Calculated properties

BaPbO2 [Cc] | rev-vdW-DF2 | volume of the conventional unit cell (Z = 4): 321.8 Å³
monoclinic TiPtS<sub>2</sub>Se<sub>2</sub> [P2/m] | PBE+D3(BJ) | volume of the conventional unit cell (6 atoms): 118.3 Å³
tetragonal Fe<sub>2</sub>Co<sub>3</sub> [I4/mmm] | DFT (PBE) | volume of the conventional unit cell (Z = 2): 113.7 Å³
Zr3CoZn [P4/mmm] | DFT (r2SCAN) | volume of the conventional unit cell (10 atoms): 187.0 Å³
monoclinic KAlTe<sub>2</sub> [C2/c] | r2SCAN+rVV10 | volume of the conventional unit cell (Z = 16): 2250 Å³
tetragonal FePd<sub>3</sub>Ni<sub>12</sub> [P4/mmm] | DFT (PBEsol) | volume of the conventional unit cell: 180.7 Å³ | number of atoms in the cell: 16
monoclinic Sr<sub>5</sub>MgSeS<sub>5</sub> [Cm] | DFT (r2SCAN) | volume of the conventional unit cell (Z = 2): 635.3 Å³
LuMoB4 [P-62m] | DFT (PBE) | volume of the conventional unit cell: 190.6 Å³ | number of atoms in the cell: 18 | volume per atom: 10.59 Å³
rhombohedral MnInAsSe [R3m] | SevenNet-0 (machine-learned potential) (remark: not the ground state) | volume of the conventional unit cell (hexagonal axes): 335.2 Å³ | number of formula units Z: 3
NiCu2Al [F-43m] | MACE-MPA-0 (machine-learned potential) | volume of the conventional unit cell (Z = 4): 192.6 Å³
InGa3AlP5 [R3m] | GFN1-xTB (tight binding) | volume of the conventional unit cell (hexagonal axes): 683.8 Å³ | number of formula units Z: 3
rhombohedral TlSnBr<sub>3</sub> [R-3] | rVV10 | volume of the conventional unit cell (hexagonal axes, 30 atoms): 1145 Å³ | volume per atom: 38.18 Å³